DFT results

Sc3Mn2PtGe3 (Amm2) by r²SCAN → formation energy relative to the convex hull 0.0 meV/atom, atomisation energy per atom 4.84 eV per atom, density of states at the Fermi energy 0.37 per eV per atom, bare linear specific-heat coefficient γb 7.92 mJ/(mol K²), calculated density 7.06 g/cm^3, SOC-corrected formation energy -0.847 eV per atom
B4Cl4ILa4 (C2/m) by r2SCAN+rVV10 → formation energy relative to the convex hull 0.0 meV/atom, atomisation energy per atom 5.46 eV per atom, density of states at the Fermi energy 0.07 per eV per atom, bare linear specific-heat coefficient γb 2.1 mJ/(mol K²), calculated density 4.78 g/cm^3, SOC-corrected formation energy -1.703 eV per atom
SrIrAs (P213) by r²SCAN → formation energy relative to the convex hull 0.0 meV/atom, atomisation energy per atom 4.83 eV per atom, density of states at the Fermi energy 0.21 per eV per atom, bare linear specific-heat coefficient γb 1.47 mJ/(mol K²), calculated density 8.42 g/cm^3, SOC-corrected formation energy -0.882 eV per atom
CoNi8Pt2 (C2/m) by PBEsol+DMFT → Sommerfeld coefficient 212.4 mJ/(mol K²)
Te8Ti7 (P3m1), double counting: fixed, bands: r2scan, kelvin: 600 by r2SCAN+DMFT at 600 K with a fixed double counting → magnetic-ion PDOS normalized to the total DOS at the poorer DMFT gap edge (0 when the gap is absent or determined by a wide band) 0.00 %, electronic heat capacity coefficient by DMFT 34 mJ/(mol K²)
CSi2W2Y (P4/mmm) by r²SCAN → formation energy relative to the convex hull 85 meV/atom, atomisation energy per atom 6.55 eV per atom, density of states at the Fermi energy 0.37 per eV per atom, bare linear specific-heat coefficient γb 5.22 mJ/(mol K²), calculated density 9.31 g/cm^3, SOC-corrected formation energy -0.365 eV per atom
Li16Mn7O48Te8Zr (R3) by a learned potential, harmonic, on a structure that the potential relaxed and DFT didn't → upper edge divided by lower edge of the lowest-frequency gap in the phonon spectrum computed with a machine-learning force field (1 without a gap) 1.07, vibrational zero-point energy calculated with a machine learning force field 78.3 meV/atom, S_vib (298 K, MLIP) 1160 J/(mol K)
Au3Cu4Mg2 (C2/m) by r²SCAN → formation energy relative to the convex hull 78 meV/atom, atomisation energy per atom 3.47 eV per atom, density of states at the Fermi energy 0.26 per eV per atom, bare linear specific-heat coefficient γb 5.58 mJ/(mol K²), calculated density 11.18 g/cm^3, SOC-corrected formation energy -0.230 eV per atom